## Rb2SrS2 (Ibam)
hybrid DFT (HSE06) results
calculated band gap: 3.14 eV

## LuNi3 (R-3m)
DFT (PBE) results
calculated band gap: 0.00 eV

## In2AsP3O12 (P63)
hybrid DFT (HSE06) results
calculated band gap: 5.38 eV

## Ge2P2Se6 (R-3)
DD-RSH-CAM with spin-orbit coupling results
calculated band gap: 1.59 eV